First-principles data

Within r2SCAN, ZrNiAl in P-62m is found to have a magnetic moment per formula unit of 0.00 μB.
Within r2SCAN+rVV10, Ba$_{2}$Se$_{6}$Th in I4$_{1}$/amd is found to have a magnetic moment per formula unit of 0.00 μB.
Mn$_{2}$Te$_{4}$Zn in Fd-3m was studied in SCAN, where its magnetic moment per formula unit equals 7.99 μB.
Within r2SCAN, V2CrSi6 in C222 is found to have a magnetic moment per formula unit of 1.85 μB.
Within HSE06, Tl2MgSnTe4 in I-42m is found to have a magnetic moment per formula unit of 0.00 μB.
GaInSb$_{2}$ in C2/m was studied in r2SCAN+rVV10, where its magnetic moment per formula unit equals 0.00 μB.
Within PBEsol, Ti2Pt3Zn in C2/m is found to have a magnetic moment per formula unit of 0.40 μB.
Within r2SCAN+rVV10, Al$_{2}$BiO$_{6}$Sb in R3 is found to have a magnetic moment per formula unit of 0.00 μB.